Simulation summary

[r²SCAN+U] CrPO4·H2O (space group C2/c): unit cell volume (36 atoms) = 333.0 Å³, volume per atom = 9.250 Å³
[r²SCAN+SOC] lead(IV) sulfide (space group I4/mcm): unit cell volume (Z = 4) = 285.8 Å³, volume per atom = 23.81 Å³
[optB88-vdW] TlHgBr₃ (space group Pm-3m): unit cell volume (Z = 1) = 171.5 Å³, volume per atom = 34.29 Å³
[PBEsol] Sr₂Ga₃ (space group Cmcm): unit cell volume (20 atoms) = 541.3 Å³
[SG4] LaHfRh₂ (space group P4/mmm): unit cell volume = 76.69 Å³, number of atoms in the cell = 4, volume per atom = 19.17 Å³
[rigid-ion Morse (force field)] TiSn3O8 (space group Immm): unit cell volume = 278.2 Å³, number of atoms in the cell = 24
[AM05] WNi₃ (space group I4/mmm): unit cell volume = 91.51 Å³, number of formula units Z = 2
[HSE06] AgCuHgGeS₄ (space group I-4): unit cell volume = 346.7 Å³, number of atoms in the cell = 16
[HSE06] Ba₂TiPoO₆ (space group Pmmn): unit cell volume = 298.6 Å³, number of atoms in the cell = 20
[r²SCAN] Sc(CN₂)F (space group Pmmm): unit cell volume = 71.40 Å³, number of formula units Z = 1, volume per atom = 14.28 Å³
[PBEsol] AgCu₂ (space group P3₁12): unit cell volume (9 atoms) = 118.6 Å³, volume per atom = 13.18 Å³
[r²SCAN+D3(BJ)] C₈H₆F₃NO (space group P-1) (remark: doubtful: two programs disagree under rVV10): unit cell volume (Z = 2) = 367.5 Å³, volume per atom = 9.671 Å³
[PBE] Er₉Fe₁₀Ge₁₀ (space group Immm): unit cell volume (Z = 2) = 1001 Å³
[MACE-MPA-0 (machine-learned potential)] Sc₂BiSbO₈ (space group Immm): unit cell volume (Z = 2) = 307.9 Å³, volume per atom = 12.83 Å³
[HSE12s] CuBO₂ (space group C2/m): unit cell volume (16 atoms) = 179.2 Å³, volume per atom = 11.20 Å³
[r²SCAN] Co₂FePb (space group Fm-3m): unit cell volume = 224.3 Å³, number of formula units Z = 4, volume per atom = 14.02 Å³
[PBEsol] Sr₂Rh₄NiP₃ (space group P-4m2): unit cell volume = 163.6 Å³, number of atoms in the cell = 10
[r²SCAN] Ga2Al2BP5 (space group R3m): unit cell volume (hexagonal axes) = 561.2 Å³, number of formula units Z = 3, volume per atom = 18.71 Å³
[r²SCAN+U] Ca₈GaCr₇F₄₀ (space group P-1): unit cell volume (Z = 1) = 790.2 Å³
[LDA] In₂Cu (space group Fm-3m): unit cell volume (Z = 4) = 234.0 Å³, volume per atom = 19.50 Å³
[PBE] delafossite AgAlO2 (space group R-3m): unit cell volume (hexagonal axes) = 129.8 Å³, number of formula units Z = 3
[PBE] MoPt2Si3 (space group Pmc21): unit cell volume (12 atoms) = 179.5 Å³
[r²SCAN] BaRh₂In (space group R-3m): unit cell volume (hexagonal axes, Z = 3) = 310.5 Å³
[PET-OMat-S (machine-learned potential)] Mn₂FeCoHfZrSi₄ (space group P2): unit cell volume = 140.3 Å³, number of formula units Z = 1
[HSE06] Sr₂BiCl (space group R-3m): unit cell volume (hexagonal axes) = 434.2 Å³, number of formula units Z = 3
[r²SCAN+rVV10] Bi3In2Se7I (space group Pnma): unit cell volume = 1505 Å³, number of formula units Z = 4
[PBEsol] B2 TiTc: unit cell volume (2 atoms) = 28.88 Å³, volume per atom = 14.44 Å³
[PET-OMat-S (machine-learned potential)] Co2PtCu8 (space group C2/m): unit cell volume (22 atoms) = 265.9 Å³
[r²SCAN] LiMgTlO3 (space group Imm2): unit cell volume = 133.4 Å³, number of atoms in the cell = 12, volume per atom = 11.12 Å³
[PBEsol] BaCaS₂ (space group P4/mmm): unit cell volume = 110.7 Å³, number of formula units Z = 1
[r²SCAN] V8Al7 (space group P42/mnm): unit cell volume (Z = 2) = 430.8 Å³, volume per atom = 14.36 Å³
[PET-OMAD-S (machine-learned potential)] vysotskite (palladium sulfide) (space group P4₂/m): unit cell volume (16 atoms) = 269.8 Å³, volume per atom = 16.86 Å³